Compound; Symmetry; Case; Method; Remark; Result
NaCl-type PaN(100) surface; -; top layer PaN, then PaN; DFT-r2SCAN; -; surface energy γ 1.90 J/m²
Er₃CuGeS₇; P6₃, hexagonal; -; DFT-r2SCAN; -; total-energy difference E(nonpolar reference) − E(polar) 216 meV per atom
AgBI₄; P4̄2c, tetragonal; -; the RPA on the volume (on r2SCAN's orbitals); -; V0 (RPA) 36.33 Å3/atom
C11H20AuClN4O; P-1; -; r2SCAN+rVV10; -; "2p orbital population per N atom (occupied states) 3.0; N 2p-band center vs. VBM (occupied states) -5.72 eV; 1s orbital population per H atom (occupied states) 0.7; H 1s-band center vs. VBM (occupied states) -5.75 eV; 5d orbital population per Au atom (occupied states) 9.5; Au 5d-band center vs. VBM (occupied states) -2.25 eV"
SrCa(CO₃)₂; Pmc2₁, orthorhombic; oxygen self-interstitial; DFT-HSE06; further charges may be stable; "transition level ε(1+/0) measured from the VBM 0.51 eV; transition level ε(1+/0) measured down from the CBM 6.27 eV; transition level ε(0/2-) measured from the VBM 2.68 eV; transition level ε(0/2-) measured down from the CBM 4.10 eV"
IrAl₆Si₂; P6̄2m, hexagonal; -; DFT-r2SCAN; -; "G-modulus 66.3 GPa; Young's modulus 165 GPa; Poisson's coefficient ν 0.25; ρ 4.75 g/cc; modulus of hydrostatic compression 108 GPa; AU 0.10"
Sr2NiAuSn4; Amm2; -; DFT-r2SCAN; -; "dNN(Ni–Sn) 2.53 Å; dNN(Au–Sn) 2.68 Å; dNN(Sr–Sn) 3.44 Å; dNN(Sr–Au) 3.48 Å"
C16H15AgClN3; P-1; -; r2SCAN+rVV10 shifted to the HSE06 gap; -; "principal refractive index at 589 nm (40° from b) 1.67; index of refraction at 589 nm along a principal axis tilted 35° from a 1.88; refractive index at 589 nm at 46° to the c axis 2.11"
WMoSn; I4/mmm, tetragonal; at 3 GPa; DFT-PBEsol; -; minimum optical phonon frequency ω_min at the Γ point (imaginary modes negative) 63.53 cm^-1
Co1.5Cr0.5B; I4/mcm; random alloy; DFT-r2SCAN; -; "energy of mixing 27.0 meV per atom; Ω (regular solution model) 0.216 eV per shared site; net spin magnetic moment per atom 0.82 μB/atom; ρ 7.86 g/cc; relative excess volume V^E/V_Vegard 0.8 %"
γ-LiBO₂; -; substitutional germanium impurity at the boron site; r2SCAN with HSE06 band edges; further charges may be stable; "transition level ε(1+/1-) measured from the VBM 5.94 eV; transition level ε(1+/1-) measured down from the CBM 3.27 eV; transition level ε(1-/2-) measured from the VBM 8.56 eV; transition level ε(1-/2-) measured down from the CBM 0.66 eV; transition level ε(2-/3-) measured from the VBM 8.85 eV; transition level ε(2-/3-) measured down from the CBM 0.36 eV"
In4GaB2P7; Imm2; +3% biaxial strain in the (010) plane, other dimensions held; DFT-HSE06; -; "calculated minimum direct band gap 1.139 eV; median ħω of optical transitions 4.784 eV"